Computed values

MS1 gives Ba3SrLi3AgAs4 in Cm (remark: doubtful: it includes the strain energy of another functional's geometry) an E_form of -1.02 eV/atom. r2SCAN meta-GGA predicts that Sc2NiCu in P4/mmm has a Sc 3d orbital occupancy per atom of 2.0, a mean energy of the filled scandium 3d states measured from the Fermi level of -2.03 eV, a Ni 3d orbital occupancy per atom of 8.9, a mean energy of the filled nickel 3d states measured from the Fermi level of -1.99 eV, a Cu 3d orbital occupancy per atom of 9.7 and a mean energy of the filled copper 3d states measured from the Fermi level of -3.49 eV. r2SCAN meta-GGA predicts that GdReB4 in Pbam has a magnitude of CQ(Re) of 417 MHz and a highest zero-field quadrupole resonance frequency of the Re nuclei of 122 MHz. r2SCAN meta-GGA predicts that SmBi2O4I in P4/mmm has a Sm c-axis RMS displacement at 298 K of 0.091 Å, a root-mean-square displacement of samarium perpendicular to the c axis at 298 K of 0.070 Å, a Bi c-axis RMS displacement at 298 K of 0.080 Å, a root-mean-square displacement of bismuth perpendicular to the c axis at 298 K of 0.077 Å, an O c-axis RMS displacement at 298 K of 0.097 Å and a root-mean-square displacement of oxygen perpendicular to the c axis at 298 K of 0.081 Å.